| compound | symmetry | case | method | remark | result |
|---|---|---|---|---|---|
| NiNa$_2$RbO$_2$ | No. 139 | - | r2SCAN meta-GGA | - | computed smallest valence-to-conduction band separation at the same k-point 0.91 eV |
| CuBa$_2$AsO | No. 11 | at T = 300 K | r2SCAN+rVV10 | - | single-grain lattice thermal conductivity κ$_l$ (a axis, 100 nm grain) 1.3 W/m·K; intragranular κ$_{lat}$ along the b axis (grain size 100 nm) 2.2 W/m·K; lattice thermal conductivity along the c axis within a single 100 nm grain 1.4 W/m·K |
| CrBeCsSe$_3$ | No. 63 | - | r2SCAN+rVV10 | - | average QTAIM charge of Cs 0.80 e; average QTAIM charge of Be 1.63 e; average QTAIM charge of Cr 1.29 e; average QTAIM charge of Se -1.24 e |
| In$_4$CaSe$_7$ | No. 31 | - | r2SCAN+rVV10 | - | elastic constant C$_{11}$ 40.1 GPa; elastic constant C$_{12}$ 14.5 GPa; elastic constant C$_{13}$ 9.0 GPa; elastic constant C$_{22}$ 42.8 GPa; elastic constant C$_{23}$ 3.5 GPa; elastic constant C$_{33}$ 35.3 GPa |
| Pt$_6$NbTi | No. 123 | lattice parameters set to TiNbRu$_6$ values | r2SCAN meta-GGA | - | phonon-limited basal-plane resistivity at 300 K 33.21 micro-ohm cm; ρ$_c$ (phonon-limited, 300 K) 44.11 micro-ohm cm; electron-phonon coupling constant λ 0.394; electron mean free path λ (300 K) 4.648 nm |
| In$_9$Rh$_4$La$_{11}$ | No. 65 | - | r2SCAN meta-GGA | - | principal EFG component V$_{zz}$ at the Rh site 16.0 ×10²¹ V/m²; asymmetry parameter η of the Rh EFG tensor 0.62 |
| Co3Si | P63/mmc | - | r2SCAN meta-GGA | - | total magnetic moment per atom 0.99 μB/atom |
| cubic PuBaO$_3$ | - | - | r2SCAN meta-GGA | - | modulus of the Pu atomic spin moment with SO coupling 3.42 Bohr magnetons |
| AlNiTh | No. 189 | - | r2SCAN meta-GGA | - | unscreened free-carrier plasma energy ħω_p 2.76 eV; smallest principal Drude plasma energy ħω_p 2.21 eV; lowest plasmon frequency 14.74 eV; −ε$_1$/ε$_2$ at 633 nm 0.19; solar absorptance α$_s$ (opaque) 39 %; daylight transmission at 10 nm thickness 20 % |
| TaLu$_3$O$_7$ | No. 63 | - | r2SCAN meta-GGA | - | computed smallest valence-to-conduction band separation at the same k-point 3.84 eV; computed energy gap including spin-orbit interaction 3.71 eV |
| CdAg$_2$I$_4$ | No. 121 | - | r2SCAN and r2SCAN+rVV10 | - | optical permittivity ε$_{opt}$ 4.50; ε$_{ion}$ 1.91; optical index n 2.12; n$_{max}$ − n$_{min}$ 0.008; below-bandgap Fresnel reflectance 0.129; clamped-ion polarisability 33.0 Å³ per formula unit |
| Mg8Cu2Zn | Immm | - | r2SCAN meta-GGA | - | volume per atom 18.9 Å3/atom |
| ZrPt$_2$O$_6$ | No. 162 | - | r2SCAN meta-GGA | - | conduction-band Fröhlich electron–phonon coupling constant 1.29; electron polaron binding energy 84 meV; effective mass of the electron polaron 1.4 m₀; valence-band Fröhlich constant 2.34; binding energy E$_{pol}$ of a hole polaron 155 meV; effective LO phonon energy ħω_LO 64 meV |
| La$_2$CN$_3$Cl | No. 65 | - | r2SCAN meta-GGA | - | elastic constant C$_{44}$ 15.7 GPa; elastic constant C$_{55}$ 15.5 GPa; elastic constant C$_{66}$ 37.3 GPa |
| CaSc5Ag6 | Immm | - | r2SCAN meta-GGA | - | hyperbolic bandwidth 0.00 eV; average interband ε₂ between 800 and 2500 nm 16 |
| (100)-oriented Ga$_5$AgCa$_6$ surface | No. 65 | 7.7 Å slab | DFT-LDA | doubtful: the cells may differ in a second way, such as a distortion that only some of them made, so their differences needn't come from the stated change | DOS within ~0.2 eV of E$_F$ 0.674 states/eV per atom |
| LaAg2InO4 | P-3m1 | - | GGA-PBEsol | - | electron effective mass m* 0.37 m₀ |
| MnFe5Ni4 | P4mm | - | GGA-PBEsol | - | stiffness matrix element C13 151.3 GPa; stiffness matrix element C33 347.1 GPa; stiffness matrix element C44 118.9 GPa; maximum local spin moment 2.527 Bohr magnetons; Hill-averaged Poisson ratio 0.316; polycrystalline longitudinal sound velocity 6.031 km/s |
| Ta$_2$N(10-10)/Zn$_3$P$_2$(001) junction | - | - | r2SCAN+rVV10 | this method failed a lab check: work of separation | work of interfacial separation 2.23 J m-2 |
| Ti6In2N | I4/mmm | (101) surface, ending in Ti over Ti2In | r2SCAN meta-GGA | - | scalar surface stress ½ Tr f (positive if tensile) 1.1 N/m |
| CuSi$_2$P$_3$ | No. 9 | - | r2SCAN meta-GGA | - | calculated density 3.30 g/cm^3; E$_{hull}$ (compound itself excluded from the hull) -100 meV atom⁻¹; cohesive energy 4.17 eV per atom |
| Zn$_2$AuNb | No. 123 | - | r2SCAN meta-GGA | - | nearest-neighbour bond length d(Au–Zn) 2.74 angstrom; nearest-neighbour bond length d(Nb–Zn) 2.83 angstrom |
| Cd$_4$AuRhLa$_2$ | No. 38 | - | r2SCAN meta-GGA | - | CIELAB lightness L* 79; a* -2; colour coordinate b* -1; C*$_{ab}$ 2 |
| K2NaScAs2 | Ibam | - | r2SCAN+rVV10 | - | nearest-neighbour bond length d(Sc–As) 2.67 angstrom; nearest-neighbour bond length d(Na–As) 2.97 angstrom; nearest-neighbour bond length d(K–As) 3.35 angstrom |